At the r2SCAN meta-GGA level, AuNbRh2 (Pmmn) shows an energy above hull of 28 meV/atom, a cohesive energy of 5.59 eV/atom, a states at Fermi level of 0.60 per eV per atom, an unenhanced Sommerfeld coefficient of 5.68 mJ/(mol K²), a density of 13.39 g/cm³ and a formation energy with spin-orbit coupling of -0.420 eV/atom.
At the r2SCAN meta-GGA level, Au3Pd4Sn2 (C2/m) shows an energy above hull of 35 meV/atom, a cohesive energy of 4.00 eV/atom, a states at Fermi level of 0.29 per eV per atom, an unenhanced Sommerfeld coefficient of 6.21 mJ/(mol K²), a density of 13.64 g/cm³ and a formation energy with spin-orbit coupling of -0.315 eV/atom.
At the r2SCAN meta-GGA level, Sr4AuN (I41/a) shows an energy above hull of 102 meV/atom, a cohesive energy of 3.10 eV/atom, a states at Fermi level of 0.38 per eV per atom, an unenhanced Sommerfeld coefficient of 5.40 mJ/(mol K²), a density of 4.66 g/cm³ and a formation energy with spin-orbit coupling of -0.538 eV/atom.
According to r2SCAN+rVV10, LaAgBiSb (P4/nmm) has an energy above hull of 0.0 meV/atom, a cohesive energy of 3.99 eV/atom, a states at Fermi level of 0.23 per eV per atom, an unenhanced Sommerfeld coefficient of 2.16 mJ/(mol K²), a density of 8.77 g/cm³ and a formation energy with spin-orbit coupling of -0.806 eV/atom.
According to r2SCAN meta-GGA, ScMg2Au (P4mm) has an energy above hull of 86 meV/atom, a cohesive energy of 3.13 eV/atom, a states at Fermi level of 0.41 per eV per atom, an unenhanced Sommerfeld coefficient of 3.84 mJ/(mol K²), a density of 5.90 g/cm³ and a formation energy with spin-orbit coupling of -0.430 eV/atom.
According to r2SCAN+U, F12K2Ni3Tl (R-3m) has an energy above hull of 52 meV/atom, a states at Fermi level of 0.03 per eV per atom, an unenhanced Sommerfeld coefficient of 1.1 mJ/(mol K²), a density of 4.24 g/cm³ and a formation energy with spin-orbit coupling of -2.320 eV/atom.
At the r2SCAN meta-GGA level, Sr2AgZn4Al3 (P-4m2) shows an energy above hull of 58 meV/atom, a cohesive energy of 2.57 eV/atom, a states at Fermi level of 0.44 per eV per atom, an unenhanced Sommerfeld coefficient of 10.4 mJ/(mol K²) and a density of 4.94 g/cm³.
At the r2SCAN meta-GGA level, La3PdZn2 (P4/mmm) shows an energy above hull of 24 meV/atom, a cohesive energy of 3.62 eV/atom, a states at Fermi level of 0.77 per eV per atom, an unenhanced Sommerfeld coefficient of 10.86 mJ/(mol K²) and a density of 7.00 g/cm³.
According to r2SCAN meta-GGA, BFe6Ge2 (P-62m) has an energy above hull of 22 meV/atom, a cohesive energy of 4.76 eV/atom, a states at Fermi level of 0.51 per eV per atom, an unenhanced Sommerfeld coefficient of 10.80 mJ/(mol K²) and a density of 7.97 g/cm³.
According to r2SCAN meta-GGA, NbTa3W2 (P4/mmm) has an energy above hull of 13 meV/atom, a cohesive energy of 7.77 eV/atom, a states at Fermi level of 0.95 per eV per atom, an unenhanced Sommerfeld coefficient of 13.44 mJ/(mol K²), a density of 16.13 g/cm³ and a formation energy with spin-orbit coupling of -0.061 eV/atom.
According to r2SCAN meta-GGA, MgSn3Sr (I-4m2) has an energy above hull of 104 meV/atom, a cohesive energy of 2.99 eV/atom, a states at Fermi level of 0.44 per eV per atom, an unenhanced Sommerfeld coefficient of 5.15 mJ/(mol K²), a density of 5.22 g/cm³ and a formation energy with spin-orbit coupling of -0.337 eV/atom.
At the r2SCAN meta-GGA level, GaGePt4 (P4/mmm) shows an energy above hull of 0.0 meV/atom, a cohesive energy of 5.43 eV/atom, a states at Fermi level of 0.14 per eV per atom, an unenhanced Sommerfeld coefficient of 1.98 mJ/(mol K²), a density of 15.59 g/cm³ and a formation energy with spin-orbit coupling of -0.476 eV/atom.
According to r2SCAN meta-GGA, RhSb2Sc6 (P-62m) has an energy above hull of 13 meV/atom, a cohesive energy of 4.69 eV/atom, a states at Fermi level of 0.57 per eV per atom, an unenhanced Sommerfeld coefficient of 11.97 mJ/(mol K²), a density of 5.09 g/cm³ and a formation energy with spin-orbit coupling of -0.830 eV/atom.
According to r2SCAN meta-GGA, Mn3S6Ti (R3) has an energy above hull of 61 meV/atom, a cohesive energy of 4.28 eV/atom, a states at Fermi level of 0.25 per eV per atom, an unenhanced Sommerfeld coefficient of 5.9 mJ/(mol K²) and a density of 3.67 g/cm³.
According to r2SCAN meta-GGA, NPtTaV2 (P4/mmm) has an energy above hull of 0.0 meV/atom, a cohesive energy of 6.50 eV/atom, a states at Fermi level of 0.35 per eV per atom, an unenhanced Sommerfeld coefficient of 4.10 mJ/(mol K²), a density of 12.34 g/cm³ and a formation energy with spin-orbit coupling of -0.943 eV/atom.
At the r2SCAN+rVV10 level, HgCdSe2 (R3m) shows an energy above hull of 16 meV/atom, a cohesive energy of 2.34 eV/atom, a states at Fermi level of 0.002 per eV per atom, an unenhanced Sommerfeld coefficient of 0.016 mJ/(mol K²), a density of 6.81 g/cm³ and a formation energy with spin-orbit coupling of -0.480 eV/atom.